| Crystal | Symmetry | Theory | Result |
|---|---|---|---|
| Y3Se2SF3 | R32 | PET-MAD-S 1.6+D3(BJ) (machine-learned potential) | volume of the conventional unit cell (hexagonal axes, 27 atoms) 475.7 Å³; volume per atom 17.62 Å³ |
| DyNi2As4 | Fddd | PBE | unit-cell volume 1087 Å³; number of atoms in the cell 56; volume per atom 19.41 Å³ |
| Mg<sub>2</sub>ZnS<sub>2</sub>Se | #107 | r²SCAN | conventional cell volume 216.9 Å³; number of atoms in the cell 12 |
| Sc2BiSb | P4/mmm | r²SCAN | conventional cell volume 105.1 Å³; number of atoms in the cell 4 |